When holes in Au3SbS3 (R3c) is calculated with HSE06 + SOC, the maximum power factor per unit relaxation time (PF/τ) at 300 K is 4.1 ×10¹⁰ W/(m K² s), the maximum power factor per unit relaxation time (PF/τ) at 600 K is 13 ×10¹⁰ W/(m K² s) and the maximum power factor per unit relaxation time (PF/τ) at 900 K is 19 ×10¹⁰ W/(m K² s).

When mobile electrons in DyH3 (P-3c1) is calculated with HSE06, the maximum power factor per unit relaxation time (PF/τ) at 300 K is 2.7 ×10¹⁰ W/(m K² s), the maximum power factor per unit relaxation time (PF/τ) at 600 K is 7.5 ×10¹⁰ W/(m K² s) and the maximum power factor per unit relaxation time (PF/τ) at 900 K is 13 ×10¹⁰ W/(m K² s).

We ran r²SCAN + SOC on holes in Mg5ZnO6 (C2/m) and found that its maximum power factor per unit relaxation time (PF/τ) at 300 K is 8.3 ×10¹⁰ W/(m K² s), its maximum power factor per unit relaxation time (PF/τ) at 600 K is 26 ×10¹⁰ W/(m K² s) and its maximum power factor per unit relaxation time (PF/τ) at 900 K is 37 ×10¹⁰ W/(m K² s).

When mobile electrons in AgInTe2 (Pna21) is calculated with r²SCAN + SOC (remark: The undoped crystal's own electrons and holes change the coefficient by 10 μV/K or more up to 10¹⁸ per cm³ at 900 K, and the second set's often at heavier doping and lower temperature too. Those values hang on the gap, and on giving electrons and holes the same relaxation time. r2SCAN usually makes a gap too narrow. HSE06 gives these bands a gap of 0.85 eV), the max. power factor/τ (Seebeck magnitude ≥ 100 μV/K, T = 900 K) is 5.0 ×10¹⁰ W/(m K² s).

We ran r²SCAN + SOC on valence-band holes in MgCd3Se4 (P-43m) and found that its maximum power factor per unit relaxation time (PF/τ) at 300 K is 8.0 ×10¹⁰ W/(m K² s), its maximum power factor per unit relaxation time (PF/τ) at 600 K is 29 ×10¹⁰ W/(m K² s) and its maximum power factor per unit relaxation time (PF/τ) at 900 K is 54 ×10¹⁰ W/(m K² s).

We ran r²SCAN + SOC on mobile electrons in Zn5In2S8 (I-4m2) and found that its max. power factor/τ (Seebeck magnitude ≥ 100 μV/K, T = 900 K) is 9.0 ×10¹⁰ W/(m K² s).

We ran HSE06 + SOC on valence-band holes in Ag6TaVS8 (P-4m2) and found that its maximum power factor per unit relaxation time (PF/τ) at 300 K is 17 ×10¹⁰ W/(m K² s), its maximum power factor per unit relaxation time (PF/τ) at 600 K is 40 ×10¹⁰ W/(m K² s) and its maximum power factor per unit relaxation time (PF/τ) at 900 K is 54 ×10¹⁰ W/(m K² s).

We ran r²SCAN + SOC on mobile electrons in rhombohedral BaBiO3 (R-3) (remark: The undoped crystal's own electrons and holes change the coefficient by 10 μV/K or more up to 10¹⁸ per cm³ at 300 K, up to 10¹⁹ at 600 K and up to 10²⁰ at 900 K, and the second set's often at heavier doping and lower temperature too. Those values hang on the gap, and on giving electrons and holes the same relaxation time. r2SCAN usually makes a gap too narrow. HSE06 gives these bands a gap of 0.67 eV) and found that its maximum power factor per unit relaxation time (PF/τ) at 300 K is 7.1 ×10¹⁰ W/(m K² s), its maximum power factor per unit relaxation time (PF/τ) at 600 K is 21 ×10¹⁰ W/(m K² s) and its maximum power factor per unit relaxation time (PF/τ) at 900 K is 40 ×10¹⁰ W/(m K² s).

We ran r²SCAN + SOC on valence-band holes in tetragonal Ba2MgSi2O7 (remark: The holes are so heavy that they may hop rather than move in bands, which the calculation assumes) and found that its maximum power factor per unit relaxation time (PF/τ) at 300 K is 8.9 ×10¹⁰ W/(m K² s).

When valence-band holes in YAgSn2Se4 (P2/m) is calculated with HSE06 + SOC, the maximum power factor per unit relaxation time (PF/τ) at 300 K is 19 ×10¹⁰ W/(m K² s), the maximum power factor per unit relaxation time (PF/τ) at 600 K is 46 ×10¹⁰ W/(m K² s) and the maximum power factor per unit relaxation time (PF/τ) at 900 K is 71 ×10¹⁰ W/(m K² s).

When holes in SrZrN2 (R-3m) is calculated with HSE06 + SOC, the maximum power factor per unit relaxation time (PF/τ) at 300 K is 6.4 ×10¹⁰ W/(m K² s), the maximum power factor per unit relaxation time (PF/τ) at 600 K is 30 ×10¹⁰ W/(m K² s) and the maximum power factor per unit relaxation time (PF/τ) at 900 K is 65 ×10¹⁰ W/(m K² s).

We ran r²SCAN + SOC on mobile electrons in LiTbO2 (Pnma) and found that its maximum power factor per unit relaxation time (PF/τ) at 300 K is 9.2 ×10¹⁰ W/(m K² s), its maximum power factor per unit relaxation time (PF/τ) at 600 K is 24 ×10¹⁰ W/(m K² s) and its maximum power factor per unit relaxation time (PF/τ) at 900 K is 43 ×10¹⁰ W/(m K² s).

We ran HSE06 + SOC on electrons in AgB3O5 (Pna21) and found that its maximum power factor per unit relaxation time (PF/τ) at 300 K is 3.9 ×10¹⁰ W/(m K² s), its maximum power factor per unit relaxation time (PF/τ) at 600 K is 9.8 ×10¹⁰ W/(m K² s) and its maximum power factor per unit relaxation time (PF/τ) at 900 K is 16 ×10¹⁰ W/(m K² s).

We ran HSE06 + SOC on valence-band holes in Dion–Jacobson RbSr2Nb3O10 and found that its maximum power factor per unit relaxation time (PF/τ) at 300 K is 25 ×10¹⁰ W/(m K² s), its maximum power factor per unit relaxation time (PF/τ) at 600 K is 41 ×10¹⁰ W/(m K² s) and its maximum power factor per unit relaxation time (PF/τ) at 900 K is 51 ×10¹⁰ W/(m K² s).

We ran r²SCAN + SOC on valence-band holes in C5H5N2NaO4 (P-1) and found that its maximum power factor per unit relaxation time (PF/τ) at 300 K is 4.3 ×10¹⁰ W/(m K² s), its maximum power factor per unit relaxation time (PF/τ) at 600 K is 7.4 ×10¹⁰ W/(m K² s) and its maximum power factor per unit relaxation time (PF/τ) at 900 K is 9.7 ×10¹⁰ W/(m K² s).

When holes in Sr2CaAs2 (Ibam) is calculated with r²SCAN + SOC, the maximum power factor per unit relaxation time (PF/τ) at 300 K is 9.5 ×10¹⁰ W/(m K² s), the maximum power factor per unit relaxation time (PF/τ) at 600 K is 25 ×10¹⁰ W/(m K² s) and the maximum power factor per unit relaxation time (PF/τ) at 900 K is 36 ×10¹⁰ W/(m K² s).

We ran r²SCAN + SOC on valence-band holes in Zn2PtO4 (P4322) (remark: The holes are so heavy that they may hop rather than move in bands, which the calculation assumes) and found that its maximum power factor per unit relaxation time (PF/τ) at 300 K is 5.5 ×10¹⁰ W/(m K² s), its maximum power factor per unit relaxation time (PF/τ) at 600 K is 8.0 ×10¹⁰ W/(m K² s) and its maximum power factor per unit relaxation time (PF/τ) at 900 K is 8.3 ×10¹⁰ W/(m K² s).

We ran r²SCAN + SOC on valence-band holes in PtSiS (Pca21) and found that its maximum power factor per unit relaxation time (PF/τ) at 300 K is 23 ×10¹⁰ W/(m K² s), its maximum power factor per unit relaxation time (PF/τ) at 600 K is 56 ×10¹⁰ W/(m K² s) and its maximum power factor per unit relaxation time (PF/τ) at 900 K is 84 ×10¹⁰ W/(m K² s).

We ran HSE06 + SOC on mobile electrons in CaB2C2 (I4/mcm) and found that its maximum power factor per unit relaxation time (PF/τ) at 300 K is 8.5 ×10¹⁰ W/(m K² s), its maximum power factor per unit relaxation time (PF/τ) at 600 K is 30 ×10¹⁰ W/(m K² s) and its maximum power factor per unit relaxation time (PF/τ) at 900 K is 66 ×10¹⁰ W/(m K² s).

We ran HSE06 on mobile electrons in TaVO5 (P21/c) and found that its maximum power factor per unit relaxation time (PF/τ) at 300 K is 5.3 ×10¹⁰ W/(m K² s), its maximum power factor per unit relaxation time (PF/τ) at 600 K is 12 ×10¹⁰ W/(m K² s) and its maximum power factor per unit relaxation time (PF/τ) at 900 K is 17 ×10¹⁰ W/(m K² s).

We ran HSE06 + SOC on mobile electrons in InSe3 (P1) and found that its maximum power factor per unit relaxation time (PF/τ) at 300 K is 5.3 ×10¹⁰ W/(m K² s), its maximum power factor per unit relaxation time (PF/τ) at 600 K is 14 ×10¹⁰ W/(m K² s) and its maximum power factor per unit relaxation time (PF/τ) at 900 K is 23 ×10¹⁰ W/(m K² s).

We ran r²SCAN + SOC on valence-band holes in MgCdTe2 (P-4m2) and found that its maximum power factor per unit relaxation time (PF/τ) at 300 K is 7.2 ×10¹⁰ W/(m K² s), its maximum power factor per unit relaxation time (PF/τ) at 600 K is 21 ×10¹⁰ W/(m K² s) and its maximum power factor per unit relaxation time (PF/τ) at 900 K is 40 ×10¹⁰ W/(m K² s).

When valence-band holes in Ba8PtSi2O14 (C2/m) is calculated with HSE06 + SOC (remark: The holes are so heavy that they may hop rather than move in bands, which the calculation assumes), the maximum power factor per unit relaxation time (PF/τ) at 300 K is 0.45 ×10¹⁰ W/(m K² s), the maximum power factor per unit relaxation time (PF/τ) at 600 K is 0.24 ×10¹⁰ W/(m K² s) and the maximum power factor per unit relaxation time (PF/τ) at 900 K is 0.21 ×10¹⁰ W/(m K² s).

When mobile electrons in Cu2ZnSiTeS3 (Cm) is calculated with r²SCAN + SOC, the max. power factor/τ (Seebeck magnitude ≥ 100 μV/K, T = 300 K) is 3.6 ×10¹⁰ W/(m K² s), the max. power factor/τ (Seebeck magnitude ≥ 100 μV/K, T = 600 K) is 15 ×10¹⁰ W/(m K² s) and the max. power factor/τ (Seebeck magnitude ≥ 100 μV/K, T = 900 K) is 43 ×10¹⁰ W/(m K² s).

When mobile electrons in BaO (P63/mmc) is calculated with r²SCAN + SOC, the maximum power factor per unit relaxation time (PF/τ) at 300 K is 6.3 ×10¹⁰ W/(m K² s), the maximum power factor per unit relaxation time (PF/τ) at 600 K is 24 ×10¹⁰ W/(m K² s) and the maximum power factor per unit relaxation time (PF/τ) at 900 K is 50 ×10¹⁰ W/(m K² s).

When valence-band holes in Na3RuH7 (P42/mnm) is calculated with HSE06 + SOC (remark: The holes are so heavy that they may hop rather than move in bands, which the calculation assumes), the maximum power factor per unit relaxation time (PF/τ) at 300 K is 3.1 ×10¹⁰ W/(m K² s), the maximum power factor per unit relaxation time (PF/τ) at 600 K is 3.1 ×10¹⁰ W/(m K² s) and the maximum power factor per unit relaxation time (PF/τ) at 900 K is 2.9 ×10¹⁰ W/(m K² s).

We ran r²SCAN + SOC on mobile electrons in AuAsO4 (C2/c) and found that its maximum power factor per unit relaxation time (PF/τ) at 300 K is 13 ×10¹⁰ W/(m K² s), its maximum power factor per unit relaxation time (PF/τ) at 600 K is 18 ×10¹⁰ W/(m K² s) and its maximum power factor per unit relaxation time (PF/τ) at 900 K is 18 ×10¹⁰ W/(m K² s).

When valence-band holes in KGaH2 (Cmcm) is calculated with r²SCAN + SOC, the maximum power factor per unit relaxation time (PF/τ) at 300 K is 60 ×10¹⁰ W/(m K² s), the maximum power factor per unit relaxation time (PF/τ) at 600 K is 85 ×10¹⁰ W/(m K² s) and the maximum power factor per unit relaxation time (PF/τ) at 900 K is 99 ×10¹⁰ W/(m K² s).

We ran HSE06 + SOC on electrons in Ba3Ge6O12N2 (P-3) and found that its maximum power factor per unit relaxation time (PF/τ) at 300 K is 2.6 ×10¹⁰ W/(m K² s), its maximum power factor per unit relaxation time (PF/τ) at 600 K is 7.2 ×10¹⁰ W/(m K² s) and its maximum power factor per unit relaxation time (PF/τ) at 900 K is 13 ×10¹⁰ W/(m K² s).

We ran HSE06 + SOC on holes in 1T-HfS2 (P-3m1) and found that its maximum power factor per unit relaxation time (PF/τ) at 300 K is 11 ×10¹⁰ W/(m K² s), its maximum power factor per unit relaxation time (PF/τ) at 600 K is 29 ×10¹⁰ W/(m K² s) and its maximum power factor per unit relaxation time (PF/τ) at 900 K is 54 ×10¹⁰ W/(m K² s).

When valence-band holes in Cu3VO4 (I-42m) is calculated with HSE06 + SOC, the maximum power factor per unit relaxation time (PF/τ) at 300 K is 19 ×10¹⁰ W/(m K² s), the maximum power factor per unit relaxation time (PF/τ) at 600 K is 29 ×10¹⁰ W/(m K² s) and the maximum power factor per unit relaxation time (PF/τ) at 900 K is 29 ×10¹⁰ W/(m K² s).

When mobile electrons in stillwellite-type SrBAsO5 is calculated with HSE06 + SOC, the maximum power factor per unit relaxation time (PF/τ) at 300 K is 2.9 ×10¹⁰ W/(m K² s), the maximum power factor per unit relaxation time (PF/τ) at 600 K is 8.0 ×10¹⁰ W/(m K² s) and the maximum power factor per unit relaxation time (PF/τ) at 900 K is 14 ×10¹⁰ W/(m K² s).